First-principles data

We ran MACE-MPA-0+D3(BJ) (machine-learned potential) on a two-dimensional crystal of CdCl2-type cadmium bromide (5-layer stack) and found that its cleavage energy is 0.22 J m-2.